First-principles data

At the r²SCAN shifted to the HSE06 gap level, Ba₂InV₃O₁₁ (P2₁/c, monoclinic) shows a long-wavelength limit of the optical refractive index n_∞ of 1.99, a high-frequency dielectric constant of 3.97, an index of refraction at 589 nm of 2.04, a birefringence Δn at long wavelengths of 0.027, a double refraction for 589 nm light of 0.027 and an Abbe coefficient of 27.